First-principles data

DFT-r2SCAN predicts that LiAlSbS<sub>4</sub> (#74) has an E<sub>f</sub> of -0.88 eV per atom. DFT-r2SCAN gives the (023) surface plane of vanadium chromium carbide V<sub>2</sub>Cr<sub>2</sub>C<sub>3</sub> (#63) an E<sub>vac</sub> − E<sub>F</sub> of 4.09 eV. DFT-r2SCAN gives intermetallic Sc<sub>2</sub>Mo (#129) a reflectance trough wavelength of 420 nm and a R at the reflectance dip of 46 %. DFT-r2SCAN predicts that intermetallic Ba<sub>6</sub>PtAgIn (#149) has a computed band gap including spin-orbit coupling of 0.00 eV. r2SCAN+rVV10 predicts that Sr<sub>3</sub>(BO<sub>3</sub>)<sub>2</sub> (#167) has a magnetic moment of 0.00 μB per atom. GW (G₀W₀@r2SCAN) predicts that NaLiGeTeO<sub>6</sub> (#146) ((0001)-plane biaxial strain: -1%) has a computed energy band gap of 6.49 eV. r2SCAN+rVV10 gives the (331) surface of TiPtSi (F-43m) (remark: may be polar) a specific surface energy of 2.49 J/m2. DFT-r2SCAN predicts that intermetallic Hf<sub>4</sub>Ni<sub>3</sub> (#191) (at the lattice parameters of Ta<sub>4</sub>Ni<sub>3</sub>) has an average DOS within approximately ±0.2 eV of the Fermi level of 0.607 states/eV per atom, a Hill-averaged shear modulus G<sub>H</sub> of 91.73 GPa, an isotropic Young's modulus in the Voigt–Reuss–Hill (VRH) scheme of 242.8 GPa, an elastic constant C<sub>11</sub> of 387.6 GPa, an elastic constant C<sub>12</sub> of 156.4 GPa and an elastic constant C<sub>13</sub> of 144.5 GPa. HSEsol predicts that CuGePS (#160) has a computed energy band gap of 0.61 eV. DFT-r2SCAN gives intermetallic Pd<sub>2</sub>Cu<sub>9</sub>Au (#123) a reflectivity at 450 nm of 57 %, a reflectivity at 550 nm of 64 %, a reflectivity at 633 nm of 70 % and a reflectivity at 650 nm of 71 %. DFT-r2SCAN gives the lanthanum zinc gallium germanide LaZn<sub>2</sub>GaGe (#44) a (ρλ)_max (worst transport axis) of 48.1 ×10⁻¹⁶ Ω m². DFT-r2SCAN gives intermetallic La<sub>3</sub>Pd<sub>4</sub>Ag<sub>2</sub> (#12) a real part of the dielectric function at 633 nm of 0.50 and an imaginary part of the dielectric function at 633 nm of 14. r2SCAN+rVV10 with HSE06 band edges gives the point defect K<sub>Ba</sub> in barium scandium telluride BaSc<sub>2</sub>Te<sub>4</sub> (#62) a transition level ε(0/1-) measured from the VBM of 0.02 eV and a transition level ε(0/1-) measured down from the CBM of 1.02 eV. DFT-r2SCAN predicts that Y2ScAl2 (Immm) has a magnetic moment of 0.21 μB per atom. r2SCAN+rVV10 with HSE06 band edges predicts that the point defect V<sub>As</sub> in ZnInAsTe (#160) (remark: further charges may be stable) has a transition level ε(1+/1-) measured from the VBM of 0.58 eV and a transition level ε(1+/1-) measured down from the CBM of 0.43 eV. r2SCAN+rVV10 predicts that tetragonal InTe (#140) has an EFG tensor eigenvalue V<sub>zz</sub> for Te of -25.7 ×10²¹ V/m² and an asymmetry parameter η of the Te EFG tensor of 0.45. DFT-r2SCAN gives intermetallic La<sub>2</sub>Mg<sub>4</sub>CuAu (#38) a N_5d(E<sub>F</sub>) of La in states/(eV·La atom) of 1.22, a N_4f(E<sub>F</sub>) of La in states/(eV·La atom) of 0.11, a N_3d(E<sub>F</sub>) of Cu in states/(eV·Cu atom) of 0.048 and a N_5d(E<sub>F</sub>) of Au in states/(eV·Au atom) of 0.040. r2SCAN+rVV10 with HSE06 band edges predicts that SrMg(110) [Pm-3m] on top of Cu<sub>2</sub>GeS<sub>3</sub>(010) [Cc] (remark: this method failed a lab check: a barrier's change between two metals on one substrate) has an n-SBH of 0.0410 eV and a p-SBH of 1.19 eV. PET-MAD-S 1.6+D3(BJ) (machine-learned potential) predicts that the sodium lead antimonide NaPbSb (#186) has a lowest zone-centre optic mode frequency (negative when imaginary) of 35.90 cm⁻¹. SCAN+rVV10 predicts that ScSbCo<sub>2</sub>O<sub>6</sub> (#146) (remark: not the ground state; doubtful: it includes the strain energy of another functional's geometry) has an E<sub>f</sub> of -2.10 eV per atom. DFT-HSE06 predicts that InSb<sub>2</sub>Se (#8) has a computed band gap including spin-orbit coupling of 0.00 eV. DFT-r2SCAN gives the vanadium oxide V<sub>2</sub>O<sub>5</sub> (#9) a vibrational free energy at 50 K of 76 meV per atom, a vibrational free energy at 100 K of 75 meV per atom, a vibrational free energy at 200 K of 65 meV per atom, a vibrational free energy at 298 K of 49 meV per atom, a vibrational free energy at 600 K of -36 meV per atom and a vibrational free energy at 1000 K of -202 meV per atom. MACE-MPA-0 (machine-learned potential) predicts that Ce<sub>2</sub>O<sub>2</sub>S (#164) (at the lattice parameters of Sm<sub>2</sub>O<sub>2</sub>S) has a lowest zone-centre optic mode frequency (negative when imaginary) of 103.2 cm⁻¹. DFT-r2SCAN gives La2Ir12P7 (P-6) a reflectivity at 450 nm of 47 %, a reflectivity at 550 nm of 48 %, a reflectivity at 633 nm of 47 % and a reflectivity at 650 nm of 47 %.